Simulation summary

At the r²SCAN level, Pb6Te3SeBr4 [No. 1] shows a cell volume of 525.2 Å³ and a number of atoms in the cell of 14.
At the PBEsol level, K2UF6 [P-62m] shows a unit cell volume of 136.6 Å³ and a number of formula units Z of 1.
According to PBE+D3(BJ), ordered WS1.25Se0.75 [No. 8] has a unit cell volume of 437.4 Å³ and a number of atoms in the cell of 24.
According to r²SCAN, CaMnSn [P4/nmm] has a unit cell volume (Z = 2) of 150.8 Å³ and a volume per atom of 25.14 Å³.
At the PET-OMat-S (machine-learned potential) level, Ga6InAlP2As6 [No. 8] shows a volume of the unit cell of 759.2 Å³ and a number of formula units Z of 2.
At the r2SCAN+U level, Li6Ni9P8O32 [No. 2] shows a unit cell volume of 550.0 Å³, a number of formula units Z of 1 and a volume per atom of 10.00 Å³.
According to SevenNet-0 (machine-learned potential), PtLiRbF6 [No. 149] has a unit cell volume (9 atoms) of 153.5 Å³.
According to PBEsol, CuC2N3 [Pnma] has a volume of the conventional unit cell of 322.9 Å³ and a number of formula units Z of 4.